Laboratory data

compound	unit cell volume (lab-measured) [Å³]
Cs2NaYBr6 (elpasolite (cubic K2NaAlF6 type), Fm-3m, Z = 4, powder X-ray diffraction)	1440